DFT results

When B2CaNa3O6 (space group P-3m1) is calculated with DFT (r2SCAN), the mean spins with what they induce (O) is 0.17 μB.
When O4SbY (space group C2/c) is calculated with r2SCAN shifted to the HSE06 gap, the onset of direct absorption at 1 per μm is 4.40 eV, the calculated onset above band gap is 0.28 eV, the onset of direct absorption at 10 per μm is 5.28 eV, the direct absorption at 589 nm is 0.00 per μm and the efficiency of an ideal solar cell 0.5 μm thick by direct absorption is 0.0 %.
We ran r2SCAN+U+rVV10 with independent particles and r2SCAN+U+rVV10's gap, at long wavelengths on RbMoBr3Cl3 (space group Cm) and found that its long-wave birefringence by independent particles is 0.495 and its long-wave refractive index by independent particles is 2.56.
We ran r2SCAN+rVV10 shifted to the HSE06 gap on GeHgSe4Sr (space group Ama2) and found that its refractive index at 589 nm (along a) is 2.73, its refractive index at 589 nm (along b) is 2.79 and its refractive index at 589 nm (along c) is 3.10.
We ran DFT (r2SCAN) on Cd3Na4O8Pu (space group R-3m) and found that its sizes of spin moments (with spin-orbit coupling, Pu) is 1.90 μB and its net spin moment (with spin-orbit coupling) is 1.79 μB per formula unit.
When F6HSnTl (space group P1) is calculated with r2SCAN + spin-orbit coupling, the valence spin splitting is 0.00 meV, the conduction spin splitting is 8 meV and the conduction spin splitting coefficient α is 0.17 eV Å.
When In2BC2 (space group I4/mmm) is calculated with DFT-PBEsol, the density of states within about 0.2 eV of the Fermi level is 0.135 states/eV per atom, the shear modulus (Hill average) is 53.92 GPa, the Young's modulus (Hill average) is 139.5 GPa, the elastic constant C11 is 200.5 GPa, the elastic constant C12 is 67.70 GPa and the elastic constant C13 is 34.56 GPa.
We ran DFT (r2SCAN) on Ni5P3Y (space group Cmcm) and found that its nearest neighbours (Ni–P) is 2.12 Å and its nearest neighbours (Y–P) is 2.99 Å.
Measurements on S2Sn (P-3m1) find a band gap of 2.1 eV (n-type). When S2Sn (space group I-42d) is calculated with TASK, the calculated band gap is 3.11 eV.
When La2SbTe3 (space group P-4m2) is calculated with r2SCAN+rVV10, the density is 6.88 g/cm³, the energy above competing phases is -2 meV/atom, the cohesive energy is 4.68 eV/atom and the states at Fermi level is 0.14 per eV per atom.
We ran r2SCAN+rVV10 on a PtCoO2(0001) (R-3m)/KH(100) (Fm-3m) stack and found that its shortest distance across is 1.56 Å and its interface dipole is 4.15 eV.
When Ca3Ga2Mg3 (space group P-62m) is calculated with DFT-PBEsol, the elastic constant C33 is 39.70 GPa, the elastic constant C44 is 23.79 GPa, the Poisson's ratio (Hill average) is 0.308, the longitudinal speed of sound in a polycrystal is 4.569 km/s, the transverse speed of sound in a polycrystal is 2.406 km/s and the elastic Debye temperature is 270.2 K.